Task: estimate the r²SCAN with independent particles and HSE06's gap, at long wavelengths result for TiOBr2 (space group Imm2) (gap: HSE06, wavelength: 589, thickness: 500).
Answer: n(0) (IPA) 2.18 and IPA birefringence Δn(0) in the static limit 0.156